{"formula": "AlYO3", "sg": "P3m1, No. 156", "xc": "PBE", "conventional cell volume (Z = 1) [Å³]": 63.14, "volume per atom [Å³]": 12.63}
{"formula": "LiCr4MoS8", "sg": "P2/m", "xc": "r²SCAN", "conventional cell volume [Å³]": 242.8, "number of formula units Z": 1}
{"formula": "SiSn", "sg": "R-3m, No. 166", "xc": "PBE", "conventional cell volume (hexagonal axes) [Å³]": 332.9, "number of atoms in the cell": 12}
{"formula": "3C-SiC", "xc": "MACE-MPA-0 (machine-learned potential)", "conventional cell volume (8 atoms) [Å³]": 84.40, "volume per atom [Å³]": 10.55}
{"formula": "wurtzite AlP", "xc": "PBEsol", "conventional cell volume (4 atoms) [Å³]": 81.87, "volume per atom [Å³]": 20.47}
{"formula": "MgRhCu2", "sg": "P4/mmm", "xc": "WC", "conventional cell volume (Z = 1) [Å³]": 52.42}
{"formula": "BiPOS2", "sg": "P4/nmm, No. 129", "xc": "LDA", "conventional cell volume [Å³]": 175.0, "number of atoms in the cell": 10}
{"formula": "Ti2Al", "sg": "I4/mmm", "xc": "PBEsol", "conventional cell volume (Z = 2) [Å³]": 97.59}